Computed values

r2SCAN meta-GGA run on Fe2Ti5SiC5 [P4/mmm] finished: cell volume (Z = 1) = 137.9 Å³, volume per atom = 10.61 Å³
r2SCAN meta-GGA run on Pd2NpNaP2 [P-3m1] finished: volume of the conventional unit cell = 117.4 Å³, number of formula units Z = 1
r2SCAN meta-GGA run on IrGeAs [P2_1/c] finished: conventional cell volume (12 atoms) = 204.6 Å³
PBE+D3(BJ) run on NbScS4 [P-6m2] finished: volume of the conventional unit cell (6 atoms) = 115.6 Å³
r2SCAN+rVV10 run on B4PN3 [Imm2] finished: cell volume V = 173.6 Å³, number of formula units Z = 2, volume per atom = 10.85 Å³
SevenNet-0 (machine-learned potential) run on Ta2S5 [Cmmm] (remark: doubtful: it relaxed to a cell whose proportions differ from the given one's by over 8%) finished: volume of the unit cell = 348.7 Å³, number of atoms in the cell = 14
r2SCAN meta-GGA run on ScGeNO2 [Imma] finished: volume of the unit cell = 201.1 Å³, number of formula units Z = 4
r2SCAN meta-GGA run on In2Zn2Lu3Y [I4mm] finished: unit cell volume = 368.9 Å³, number of atoms in the cell = 16, volume per atom = 23.05 Å³